We ran DFT-r2SCAN on phenakite-type lithium selenate and found that its electron Frohlich coupling is 2.51, its electron polaron binding is 186 meV, its electron polaron mass is 1.2 m_e, its hole Frohlich coupling is 7.15 and its mean longitudinal polar phonon is 72 meV.
When rhombohedral ZnPdO2 (#166) (shear strain of +3.6% between the [1-100] and [0001] directions) is calculated with SCAN+rVV10, the density of states within about 0.2 eV of the Fermi level is 0.656 states/eV per atom and the mean Fermi velocity is 3.831 10⁵ m/s.